Computed values

Task: estimate the HSE06 result for Mn3PdNi4 (#25) (remark: not the ground state).
Answer: density of states within about 0.2 eV of the Fermi level 0.314 states/eV per atom, spin polarisation near the Fermi level -28.31 % and largest spin moment on one atom 3.920 μB

Task: estimate the PBEsol result for Zn5Al2 (I4/mmm) (at 2.5 GPa).
Answer: density of states within about 0.2 eV of the Fermi level 0.281 states/eV per atom